First-principles data

| crystal | space group | method | result |
|---|---|---|---|
| Zn5MgNi4Sr2 | Cmmm, #65 | PET-OMat-S (machine-learned potential) | volume of the unit cell 418.6 Å³; number of formula units Z 2 |
| RhBaGe | P4/nmm, #129 | r2SCAN+rVV10 | volume of the unit cell 169.3 Å³; number of atoms in the cell 6 |
| Bi3SbTe6 | Pm, #6 | PET-MAD-S 1.6+D3(BJ) (machine-learned potential) | volume of the unit cell (10 atoms) 345.1 Å³ |
| Fe3N2S | Imm2 | DFT-r2SCAN | volume of the unit cell (12 atoms) 154.7 Å³; volume per atom 12.89 Å³ |
| RhCsS2 | C2/m, #12 | DFT-HSE06 | volume of the unit cell (8 atoms) 177.2 Å³; volume per atom 22.16 Å³ |
| Sr8MnFe7O24 | Pm-3m | r2SCAN+U | volume of the unit cell (Z = 1) 455.2 Å³ |
| MgZn3O4 | P-4m2 | vdW-DF2 | volume of the unit cell 102.9 Å³; number of formula units Z 1 |
| HfTi | Cmcm | DFT-r2SCAN | volume of the unit cell 158.9 Å³; number of atoms in the cell 8 |
| CuRu2Si | Fm-3m, #225 | DFT-r2SCAN | volume of the unit cell 198.6 Å³; number of atoms in the cell 16 |
| Ti2CdO5 | Cmcm, #63 | r2SCAN+rVV10 | volume of the unit cell (32 atoms) 394.6 Å³; volume per atom 12.33 Å³ |
| CsRhPb4 | P4/nbm | DFT-PBE | volume of the unit cell (Z = 2) 427.7 Å³ |
| BAsO3 | P21/c, #14 | DFT-PBE | volume of the unit cell 339.0 Å³; number of formula units Z 4 |
| Co3PtPd2O6 | C2/m, #12 | PET-OMat-S (machine-learned potential) | volume of the unit cell (Z = 2) 251.8 Å³; volume per atom 10.49 Å³ |
| Pt4Ga3 | P4/mmm | DFT-r2SCAN | volume of the unit cell 108.9 Å³; number of atoms in the cell 7 |
| Zn2Pd2MgSc2 | C2/m, #12 | DFT-r2SCAN | volume of the unit cell 243.9 Å³; number of formula units Z 2 |
| In5Ir6Gd3 | Immm, #71 | PBE+U | volume of the unit cell 585.5 Å³; number of formula units Z 2 |